First-principles data

LDA run on tetragonal LiCu₂BiS₄ (space group I4̄2m, no. 121), (001) in-plane biaxial strain of +1.5%, no out-of-plane cell relaxation finished: density of states within about 0.2 eV of the Fermi energy = 0.477 states/eV per atom
r²SCAN run on monoclinic AgIrS₂ (space group P2₁/m, no. 11) finished: mean Ag Bader volume = 25.2 Å^3, mean Ir Bader volume = 15.7 Å^3, mean S Bader volume = 18.8 Å^3